{"compound": "Ti2RhPd", "space_group": "I4/mmm, tetragonal", "method": "DFT (r2SCAN)", "hull distance [meV/atom]": 43, "atomisation energy per atom [eV/atom]": 5.38, "DOS at the Fermi level [per eV per atom]": 0.87, "band value of the electronic specific heat coefficient [mJ/(mol K²)]": 8.24, "crystallographic density Dx [g/cm3]": 8.40}
{"compound": "PdPt2Cu2", "space_group": "Cmmm, orthorhombic", "method": "DFT (r2SCAN)", "hull distance [meV/atom]": 92, "atomisation energy per atom [eV/atom]": 4.71, "DOS at the Fermi level [per eV per atom]": 0.75, "band value of the electronic specific heat coefficient [mJ/(mol K²)]": 8.80, "crystallographic density Dx [g/cm3]": 14.76, "E_form (SOC) [eV/atom]": -0.052}